Simulation summary

Ti2CSb (P6_3/mmc) / r²SCAN, harmonic, at constant volume / harmonic heat capacity CV at 298 K (r2SCAN) 82.8 J/(mol K)
Ta4Cu3O12 (Im-3) / r²SCAN, harmonic, at constant volume / harmonic heat capacity CV at 298 K (r2SCAN) 376 J/(mol K)